{"formula": "cubic Laves phase NbCo2", "measured": "formation enthalpy -13.7 kcal/mol, or -0.198 eV/atom (298 K)", "xc": "optB88-vdW", "ΔHf [eV per atom]": -0.17}
{"formula": "tetragonal palladium zinc antimonide (Pd5ZnSb)", "sg": "P4/mmm", "xc": "r2SCAN", "ΔHf [eV per atom]": -0.41}